## cubic perovskite BaMoO3 in Pm-3m, +1% uniaxial strain along [001], other dimensions held
DFT-r2SCAN results
density of states within about 0.2 eV of the Fermi level: 0.389 states/eV per atom
energy relative to the unstrained cell: 1.000 meV/atom
uniaxial stress, positive in tension: 2.570 GPa

## SiPF in No. 156
r2SCAN+rVV10 results
energy above hull: 81 meV/atom
cohesive energy: 4.52 eV/atom
density: 2.26 g/cm³

## CdGa$_2$SnAs$_4$ in No. 121
r2SCAN+rVV10 results
bulk modulus: 65 GPa

## wurtzite GaN, V$_\text{N}$
DFT-r2SCAN results
metastable transition level above valence band (+3/+2): -0.13 eV
metastable transition level above valence band (+2/+1): -0.15 eV

## D03 Fe$_3$Ni
DFT-r2SCAN results
bulk modulus: 187 GPa

## Hf$_4$CuGe in No. 97
DFT-r2SCAN results
net spin moment (with spin-orbit coupling): 0.47 μB per formula unit

## C$_{32}$H$_{28}$F$_6$N$_8$O$_4$Zn in No. 2, V$_\text{H}$, site 2i at 0.15 0.69 0.35, in equilibrium with the phases into which the crystal would decompose
r2SCAN+rVV10 with HSE06 band edges results
remark: further charges may be stable
formation energy with Fermi level at valence band top (charge +1): 2.19 eV
formation energy with Fermi level at valence band top (charge 0): 2.05 eV
formation energy with Fermi level at valence band top (charge -1): 5.71 eV

## CsTl$_2$AcBr$_6$ in No. 146
r2SCAN+rVV10 results
electron effective mass: 1.40 m_e